First-principles data

Cu2HgSiSeS3 (Cm)
functional: r2SCAN+rVV10
net magnetic moment μ: 0.00 μB/atom

CaIrO4 (C2/c)
functional: DFT (r2SCAN)
net magnetic moment μ: 0.17 μB/atom

UCo5Si3 (P4/mmm), +1.5% biaxial strain in the (001) plane
functional: HISS
net magnetic moment μ: 0.97 μB/atom

orthorhombic Pt3TiSc2 (Immm)
functional: revTPSS
net magnetic moment μ: 0.00 μB/atom